At the r2SCAN+U level, Mg2MnF6 (magnesium manganese fluoride) [P4_2/mnm] (temperature: 300) shows a relative weight of four-phonon processes in the scattering of heat-conducting phonons at room temperature (r2SCAN+U Boltzmann transport) of 8.5 % and a phonon mean free path at 50% cumulative lattice thermal conductivity at room temperature (BTE, r2SCAN+U) of 17.6 nm. At the r2SCAN+U level, MgFeGaO4 (magnesium iron gallium oxide) [P4_122] (temperature: 300) shows a relative weight of four-phonon processes in the scattering of heat-conducting phonons at room temperature (r2SCAN+U Boltzmann transport) of 2.6 % and a phonon mean free path at 50% cumulative lattice thermal conductivity at room temperature (BTE, r2SCAN+U) of 225.4 nm.